1. melt-quenched amorphous Hf–Zr–Y–O (17.3 at.% Hf, 10 at.% Zr, 7.3 at.% Y and 65.5 at.% O): r²SCAN+rVV10 (remark: a learned potential made the glass; this method failed its lab check; its conductivities tend to be low) thermal conductivity (Allen-Feldman, 300 K) 0.874 W m⁻¹ K⁻¹, heat diffusivity at 300 K 0.352 mm²/s
2. amorphous As19Si18Sb5Se58: r²SCAN+rVV10 (remark: a learned potential made the glass; this method failed its lab check; its conductivities tend to be low) thermal conductivity (Allen-Feldman, 300 K) 0.137 W m⁻¹ K⁻¹, heat diffusivity at 300 K 0.109 mm²/s
3. melt-quenched amorphous Si–Al–B–O (22.4 at.% Si, 9.6 at.% Al, 3.6 at.% B and 64.5 at.% O): r²SCAN+rVV10 (remark: a learned potential made the glass; this method failed its lab check; its conductivities tend to be low) thermal conductivity (Allen-Feldman, 300 K) 0.901 W m⁻¹ K⁻¹, heat diffusivity at 300 K 0.506 mm²/s
4. melt-quenched amorphous SiNOH (atomic ratio Si:N:O:H = 55:22:6:17, 2.617 g/cc): r²SCAN+rVV10 (remark: a learned potential made the glass; this method failed its lab check; its conductivities tend to be low) thermal conductivity (Allen-Feldman, 300 K) 0.810 W m⁻¹ K⁻¹, heat diffusivity at 300 K 0.408 mm²/s
5. amorphous Al64Si36 oxide: r²SCAN+rVV10 (remark: a learned potential made the glass; this method failed its lab check; its conductivities tend to be low) thermal conductivity (Allen-Feldman, 300 K) 1.15 W m⁻¹ K⁻¹, heat diffusivity at 300 K 0.532 mm²/s
6. melt-quenched amorphous GeTeSe (atomic ratio Ge:Te:Se = 30:34:36): r²SCAN+rVV10 (remark: a learned potential made the glass; this method failed its lab check; its conductivities tend to be low) thermal conductivity (Allen-Feldman, 300 K) 0.131 W m⁻¹ K⁻¹, heat diffusivity at 300 K 0.107 mm²/s
7. melt-quenched amorphous Ge–Zn–Al–O (19.6 at.% Ge, 15.7 at.% Zn, 3.9 at.% Al and 60.8 at.% O): r²SCAN+rVV10 (remark: a learned potential made the glass; this method failed its lab check; its conductivities tend to be low) thermal conductivity (Allen-Feldman, 300 K) 0.740 W m⁻¹ K⁻¹, heat diffusivity at 300 K 0.302 mm²/s